Calculated properties

crystal & symmetry & functional & result \\
\hline
AlGaI6Sn & R3, no. 146 & LDA & unit cell volume (hexagonal axes, Z = 3) 967.8 Å³ \\
InO6Sr2Ta & C2/m, no. 12 & LDA & unit cell volume (20 atoms) 259.2 Å³; volume per atom 12.96 Å³ \\
half-Heusler ErNiSb & F-43m, no. 216 & PET-OMat-S (machine-learned potential) & unit cell volume 251.1 Å³; number of formula units Z 4 \\
GaS3Sn & P-31m, no. 162 & r²SCAN+rVV10 & unit cell volume 225.3 Å³; number of formula units Z 2 \\
AgO3P & C2/c, no. 15 & r²SCAN & unit cell volume 582.4 Å³; number of formula units Z 8 \\
Ag3Ba3CaPd3Sr2 & C2, no. 5 & HISS & unit cell volume (24 atoms) 760.4 Å³ \\
Ir2LiSn & Fm-3m, no. 225 & optB88-vdW & unit cell volume 241.1 Å³; number of formula units Z 4 \\
BiCa2F & P4/nmm, no. 129 & HSE06 & unit cell volume (8 atoms) 195.6 Å³ \\
L12 Pt3Sn & Pm-3m, no. 221 & PET-OMat-S (machine-learned potential) & unit cell volume 66.89 Å³; number of atoms in the cell 4; volume per atom 16.72 Å³ \\
Cu3O2PbSe2 & Fmm2, no. 42 & r²SCAN & unit cell volume (32 atoms) 614.8 Å³ \\
WO3 & P21/c & PBEsol & unit cell volume (16 atoms) 217.9 Å³ \\
Ce2Cl8Na3 & C2/m, no. 12 & r²SCAN+U & unit cell volume (26 atoms) 740.5 Å³; volume per atom 28.48 Å³ \\